Calculated properties

crystal  method  remark  low-frequency dielectric constant
HfO<sub>2</sub>–SiO<sub>2</sub>–ZrO<sub>2</sub> glass (46 mol% HfO<sub>2</sub>, 36 mol% SiO<sub>2</sub>, 18 mol% ZrO<sub>2</sub>)  r2SCAN  a learned potential made the glass  12.201
(B<sub>2</sub>O<sub>3</sub>)<sub>0.338</sub>(CaO)<sub>0.462</sub>(Al<sub>2</sub>O<sub>3</sub>)<sub>0.2</sub> glass  r2SCAN  a learned potential made the glass  7.52
Al<sub>2</sub>O<sub>3</sub>–B<sub>2</sub>O<sub>3</sub>–SiO<sub>2</sub> glass (72.7 mol% Al<sub>2</sub>O<sub>3</sub>, 9.1 mol% B<sub>2</sub>O<sub>3</sub>, 18.2 mol% SiO<sub>2</sub>)  r2SCAN  a learned potential made the glass  7.438
Ge<sub>13</sub>Te<sub>11</sub>Se<sub>27</sub>S<sub>49</sub> glass (at.%)  r2SCAN  a learned potential made the glass  8.508
Ge<sub>30</sub>Se<sub>52</sub>S<sub>18</sub> glass (at.%)  r2SCAN  a learned potential made the glass  7.506
Ga<sub>14</sub>Ge<sub>27</sub>Si<sub>13</sub>Te<sub>46</sub> glass (at.%)  r2SCAN  a learned potential made the glass  17.302
Hf<sub>0.6</sub>Al<sub>0.4</sub>O<sub>0.88</sub>N<sub>0.61</sub> glass  r2SCAN  a learned potential made the glass  17.937
(SiO<sub>2</sub>)<sub>0.743</sub>(Li<sub>2</sub>O)<sub>0.12</sub>(P<sub>2</sub>O<sub>5</sub>)<sub>0.078</sub>(MgO)<sub>0.06</sub> glass  r2SCAN  a learned potential made the glass  5.016